monoclinic La$_{2}$CoCrO$_{6}$ (space group P2$_{1}$/c) | r2SCAN+U | energy above hull: 0.0 meV/atom | density: 7.02 g/cm³
BaMnS3 (space group P63/mmc) | r²SCAN | energy above hull: 5 meV/atom | cohesive energy: 4.31 eV/atom | density: 4.29 g/cm³
Pu2ICl3 (space group C2/m) | r2SCAN+U | energy above hull: 32 meV/atom | density: 5.13 g/cm³
orthorhombic MgCd$_{2}$Se$_{3}$ (space group Imm2) | r2SCAN+rVV10 | energy above hull: 9 meV/atom | cohesive energy: 3.06 eV/atom | density: 4.88 g/cm³
inverse perovskite Ba$_{3}$SiO | r2SCAN+rVV10 | energy above hull: 0.0 meV/atom | cohesive energy: 4.32 eV/atom | density: 4.99 g/cm³
rhombohedral LuSc(BO$_{3}$)$_{2}$ (space group R$\bar{3}$) | r²SCAN | energy above hull: 4 meV/atom | cohesive energy: 7.08 eV/atom | density: 5.28 g/cm³
monoclinic lead thiohypodiphosphate (space group P2$_{1}$/c) | r²SCAN | energy above hull: 0.0 meV/atom | cohesive energy: 3.56 eV/atom | density: 4.65 g/cm³ | formation energy with spin-orbit coupling: -0.490 eV/atom; vs experiment: density 4.8 g/cm³ (monoclinic, single crystal, X-ray)
monoclinic InSn$_{3}$Cl$_{7}$ (space group C2/m) | r2SCAN+rVV10 | energy above hull: 92 meV/atom | cohesive energy: 3.12 eV/atom | density: 3.91 g/cm³ | formation energy with spin-orbit coupling: -1.093 eV/atom
trigonal Na$_{2}$CeAs$_{2}$ (space group P$\bar{3}$m1) | r2SCAN+rVV10 | energy above hull: 44 meV/atom | cohesive energy: 3.51 eV/atom | density: 4.40 g/cm³
triclinic C$_{12}$H$_{15}$N$_{2}$O$_{4}$Re (space group P$\bar{1}$) | r2SCAN+rVV10 | energy above hull: 152 meV/atom | cohesive energy: 4.93 eV/atom | density: 2.24 g/cm³ | formation energy with spin-orbit coupling: -0.326 eV/atom
BaTe2O6 (space group Cmcm) | r²SCAN | energy above hull: 0.0 meV/atom | cohesive energy: 4.30 eV/atom | density: 6.12 g/cm³ | formation energy with spin-orbit coupling: -1.666 eV/atom
orthorhombic CsN$_{2}$H$_{5}$S$_{2}$O$_{6}$ (space group P2$_{1}$2$_{1}$2$_{1}$) | r2SCAN+rVV10 | energy above hull: 58 meV/atom | cohesive energy: 3.96 eV/atom | density: 2.79 g/cm³